DFT results

formula, symmetry, functional, calculated minimum direct energy gap [eV], calculated band gap with SOC [eV]
Cs2NaTlF6, Fm-3m, DFT-HSE06, 5.72, 5.70